crystal	space group	theory	result
TaMo₅	#12	DFT (PBEsol)	unit cell volume 188.0 Å³; number of formula units Z 2
AgGaSTe	I212121	HSE06 hybrid DFT	unit cell volume (16 atoms) 416.8 Å³